Simulation summary

With r²SCAN, we obtain for As2Ga5N2P (No. 44) a unit cell volume (Z = 2) of 342.7 Å³.
With HSE, we obtain for rock salt FRb (No. 225) a unit cell volume (Z = 4) of 184.4 Å³ and a volume per atom of 23.05 Å³.
Calculations on ZnAl2S4 (R3m) with r²SCANh yield a unit cell volume (hexagonal axes, 21 atoms) of 412.9 Å³.
With DFT-LDA, we obtain for Hg4S2SeTe (I-42m) a unit cell volume of 430.1 Å³ and a number of atoms in the cell of 16.
With GGA-PBEsol, we obtain for LaRe3Si2 (No. 191) a unit cell volume (Z = 1) of 102.2 Å³.
Calculations on B20 AlPt (No. 198) with r²SCAN yield a unit cell volume (Z = 4) of 115.9 Å³ and a volume per atom of 14.49 Å³.
Calculations on AlIn4P2Sb3 (No. 8) with r²SCAN yield a unit cell volume of 596.7 Å³ and a number of formula units Z of 2.
Calculations on Pb2Y (No. 63) with r²SCAN+SOC yield a unit cell volume (12 atoms) of 340.7 Å³ and a volume per atom of 28.39 Å³.